Calculated properties

cadmium sulphide (CdS) (No. 160) by DFT (r2SCAN) → ordinary refractive index 2.330, nc 2.337; vs experiment: CdS (P63mc): refractive index = 2.44 (at 630 nm, in the basal plane); CdS (hexagonal, P63mc): refractive index = 2.529 (at 589 nm, along c, 298 K)
Ba3O12SrW2Zn2 (No. 160) by DFT (r2SCAN) → ordinary refractive index 2.126, nc 2.125
iron tetraphosphide (FeP4) (No. 20) by DFT (r2SCAN) → na 4.234, refractive index nb (E ∥ b) 4.029, nc 4.193
BiScS3 (R3c) by DFT (r2SCAN) → ordinary refractive index 3.073, nc 2.975
Bi6ZnO8(SO4)2 (C2) by DFT (r2SCAN) → refractive index for light polarized at θ = 86° from z and φ = 0° from x 1.981, refractive index nb (E ∥ b) 2.090, refractive index for light polarized at θ = 4° from z and φ = 180° from x 2.157
Y2WO6 (P212121) by DFT (r2SCAN) → na 2.068, refractive index nb (E ∥ b) 2.070, nc 2.068
Ag2GeS2Se (No. 36) by DFT (r2SCAN) → na 2.681, refractive index nb (E ∥ b) 2.788, nc 2.949
Cd2Se3TeZn2 (No. 5) by r2SCAN and r2SCAN+rVV10 → na 2.602, refractive index nb (E ∥ b) 2.622, refractive index for light polarized at θ = 1° from z and φ = 0° from x 2.632
BGGSe (BaGa2GeSe6) (No. 1) by DFT (r2SCAN) → refractive index for light polarized at θ = 48° from z and φ = −119° from x 2.525, refractive index for light polarized at θ = 82° from z and φ = 144° from x 2.547, refractive index for light polarized at θ = 43° from z and φ = 46° from x 2.637
zinc indium selenide (ZnIn2Se4) (No. 82) by DFT (r2SCAN) → ordinary refractive index 2.624, nc 2.615
Zn2SnO4 (P4122) by DFT (r2SCAN) → ordinary refractive index 2.022, nc 2.021; vs experiment: Zn2SnO4 (Fd-3m): refractive index = 2
Sr2AgCuSe2F2 (P-4m2) by DFT (r2SCAN) → ordinary refractive index 2.377, nc 2.064
AlGaSb2 (No. 122) by DFT (r2SCAN) → ordinary refractive index 3.497, nc 3.481
defect chalcopyrite Al2HgTe4 by r2SCAN and r2SCAN+rVV10 → ordinary refractive index 2.900, nc 2.833
GaTaO4 (Pnc2) by DFT (r2SCAN) → na 2.178, refractive index nb (E ∥ b) 2.212, nc 2.116
Se2TeZn3 (No. 9) by r2SCAN and r2SCAN+rVV10 → refractive index for light polarized at θ = 52° from z and φ = 0° from x 2.632, refractive index nb (E ∥ b) 2.633, refractive index for light polarized at θ = 38° from z and φ = 180° from x 2.638
Ga3N4Sc (No. 8) by DFT (r2SCAN) → refractive index for light polarized at θ = 50° from z and φ = 180° from x 2.389, refractive index nb (E ∥ b) 2.399, refractive index for light polarized at θ = 40° from z and φ = 0° from x 2.420
BSe3Tl (No. 9) by DFT (r2SCAN) → refractive index for light polarized at θ = 75° from z and φ = 0° from x 2.547, refractive index nb (E ∥ b) 2.612, refractive index for light polarized at θ = 15° from z and φ = 180° from x 2.878
BaCaP2Zn (No. 36) by DFT (r2SCAN) → na 2.987, refractive index nb (E ∥ b) 2.980, nc 2.955
H5InO7P2 (No. 186) by DFT (r2SCAN) → ordinary refractive index 1.639, nc 1.540